First-principles data

BiBa₄AsO (space group I4mm) by r2SCAN with spin–orbit coupling (remark: The undoped crystal's own electrons and holes change the coefficient by 10 μV/K or more up to 10¹⁸ per cm³ at 600 K and up to 10¹⁹ at 900 K, and the second set's often at heavier doping and lower temperature too. Those values hang on the gap, and on giving electrons and holes the same relaxation time. r2SCAN usually makes a gap too narrow. HSE06 gives these bands a gap of 0.70 eV) → undoped Seebeck coefficient (300 K) -25 μV/K, undoped Seebeck coefficient (600 K) -34 μV/K, undoped Seebeck coefficient (900 K) -45 μV/K
CaSrSb (space group I4/mmm) by r2SCAN with spin–orbit coupling (remark: The undoped crystal's own electrons and holes change the coefficient by 10 μV/K or more up to 10¹⁸ per cm³ at 300 K, up to 10²⁰ at 600 K and up to 10²¹ at 900 K, and the second set's often at heavier doping and lower temperature too. Those values, of which some even have their sign reversed, hang on the gap, and on giving electrons and holes the same relaxation time. r2SCAN usually makes a gap too narrow) → undoped Seebeck coefficient (a, 300 K) -373 μV/K, undoped Seebeck coefficient (a, 600 K) -233 μV/K, undoped Seebeck coefficient (a, 900 K) -195 μV/K, undoped Seebeck coefficient (c, 300 K) -288 μV/K, undoped Seebeck coefficient (c, 600 K) -234 μV/K, undoped Seebeck coefficient (c, 900 K) -216 μV/K